Ag2Pd3Sn2 [R3m] by r²SCAN+D3(BJ) => cell volume (hexagonal axes, 21 atoms) 377.4 Å³, volume per atom 17.97 Å³
AlHgZr₂ [P4/mmm] by hybrid DFT (HSE06) => cell volume 80.13 Å³, number of formula units Z 1, volume per atom 20.03 Å³
ZrSi₃C₄ [R3m] by DFT (r2SCAN) => cell volume (hexagonal axes) 282.3 Å³, number of formula units Z 3
PrN [Fm-3m] by DFT (r2SCAN) => cell volume 133.3 Å³, number of formula units Z 4, volume per atom 16.66 Å³
defect chalcopyrite cadmium thioaluminate by PET-OMAD-S+D3(BJ) (machine-learned potential) => cell volume 296.2 Å³, number of atoms in the cell 14
RhV₂C [R3̄m] by DFT (r2SCAN) => cell volume (hexagonal axes, Z = 3) 136.7 Å³
Zn₃CdS₂Te₂ [Pm] by DFT (r2SCAN) => cell volume 203.0 Å³, number of atoms in the cell 8
MnVC2 [P-6m2] by MACE-MPA-0 (machine-learned potential) => cell volume (Z = 1) 34.67 Å³, volume per atom 8.666 Å³
ZnIrHfY [F4̄3m] by PBEsol+SOC => cell volume (Z = 4) 298.6 Å³
AgPdBa₄ [C2/c] by r²SCAN+rVV10 => cell volume (Z = 4) 1127 Å³
CdZnAu₂La [F222] by DFT (PBEsol) => cell volume 430.4 Å³, number of atoms in the cell 20
Yb₃LiK₂S₆ [C2/m] by hybrid DFT (HSE06) => cell volume 587.6 Å³, number of formula units Z 2, volume per atom 24.48 Å³
Rh₂CdMgN₂ [P4/mmm] by PET-OMAD-S (machine-learned potential) => cell volume 78.61 Å³, number of formula units Z 1
Ca₃SrO₈ [P2] by DFT (r2SCAN) => cell volume 158.6 Å³, number of formula units Z 1
α-quartz-type beryllium fluoride by DFT (r2SCAN) => cell volume (9 atoms) 97.47 Å³, volume per atom 10.83 Å³
Ni₂Co₂ScMg [Imm2] by hybrid DFT (HSE06) => cell volume (12 atoms) 168.1 Å³
ZrVC₂ [P4/mmm] by DFT-LDA => cell volume 42.69 Å³, number of atoms in the cell 4
HgCs₂GeSe₄ [I4̄] by DFT (r2SCAN) => cell volume (16 atoms) 556.9 Å³
AgLi₄Br₅ [R3m] by DFT (r2SCAN) => cell volume (hexagonal axes, Z = 3) 782.4 Å³, volume per atom 26.08 Å³
MoHfTa₂P₄ [P3m1] by vdW-DF3-opt1 => cell volume (8 atoms) 126.8 Å³
CaSrS₂ [R3̄m] by PET-OMat-S (machine-learned potential) => cell volume (hexagonal axes) 306.6 Å³, number of formula units Z 3
VTiO₃ [R3c] by DFT (r2SCAN) => cell volume (hexagonal axes, 30 atoms) 306.6 Å³, volume per atom 10.22 Å³
ScMgSe₂I [I4̄m2] by DFT (r2SCAN) => cell volume 296.6 Å³, number of formula units Z 2
CdAs₂Cl₂ [R3̄m] by r²SCAN+D4 => cell volume (hexagonal axes, Z = 3) 384.6 Å³, volume per atom 25.64 Å³
Cs3Cu2I5 [Pnma] by r²SCAN+rVV10 => cell volume (40 atoms) 1652 Å³
Si₂GeSn [P3m1] by DFT (r2SCAN) => cell volume 96.87 Å³, number of formula units Z 1
Bi5AsSe4Te5 [P3m1] by PBE+D3(BJ) => cell volume 449.0 Å³, number of formula units Z 1, volume per atom 29.93 Å³
TiZrInGa [P4mm] by DFT (PBEsol) => cell volume 72.90 Å³, number of formula units Z 1
BiMoS3 [P1] by r²SCAN+rVV10 => cell volume (Z = 14) 1586 Å³
TaPO5 [C2/c] by DFT (r2SCAN) => cell volume 354.9 Å³, number of formula units Z 4
SnHg₂SiAs₄ [I4̄2m] by DFT (r2SCAN) => cell volume (16 atoms) 421.2 Å³
Ga₃InPAs₃ [Pmm2] by PET-MAD-S 1.6 (machine-learned potential) => cell volume 188.1 Å³, number of atoms in the cell 8